| Crystal | Space group | Functional | Result |
|---|---|---|---|
| NbMoCN | R3m | PBE | unit-cell volume (hexagonal axes, Z = 3) 130.7 Å³ |
| C₁₂H₉BrN₄O | P1̄ | r²SCAN+rVV10 | unit cell volume (54 atoms) 552.4 Å³ |
| PtCo₄ | I4/m | HSE06 | unit cell volume (Z = 2) 128.6 Å³ |
| YNb6Sn6 | P6/mmm | PBE | volume of the unit cell 279.8 Å³; number of atoms in the cell 13 |
| BiK₂Cs | Fm3̄m | LDA | unit-cell volume (16 atoms) 608.1 Å³ |
| C₈H₆O₄S₂ | P1̄ | r²SCAN+D4 | volume of the unit cell 222.0 Å³; number of atoms in the cell 20 |
| Pd₂Ir₃CoY₈ | Pm | PET-OMat-S (machine-learned potential) | unit cell volume 319.5 Å³; number of atoms in the cell 14; volume per atom 22.82 Å³ |
| Mo2AuC | P63/mmc | PET-OMAD-S (machine-learned potential) | unit cell volume (8 atoms) 108.6 Å³ |
| Al₃AuHf₂ | R3̄m | vdW-DF-cx | volume of the unit cell (hexagonal axes, 18 atoms) 311.2 Å³ |
| V₃Zr₂N₅ | R3̄m | CHGNet 0.3.0 (machine-learned potential) | volume of the conventional unit cell (hexagonal axes) 305.9 Å³; number of atoms in the cell 30 |
| Ti₆CO₂ | P3̄1m | PET-MAD-S 1.6 (machine-learned potential) | conventional cell volume 110.9 Å³; number of atoms in the cell 9 |
| Ta3W4 | I4/mmm | r2SCAN | unit-cell volume 233.5 Å³; number of atoms in the cell 14; volume per atom 16.68 Å³ |